DFT results

r²SCAN+rVV10 run on KBiGeS4 (P21/c, no. 14) finished: constant-volume heat capacity at 50 K = 60.2 J/(mol K), constant-volume heat capacity at 100 K = 107.8 J/(mol K), constant-volume heat capacity at 200 K = 147.0 J/(mol K), constant-volume heat capacity at 298 K = 160.3 J/(mol K), constant-volume heat capacity at 600 K = 170.8 J/(mol K), constant-volume heat capacity at 1000 K = 172.9 J/(mol K)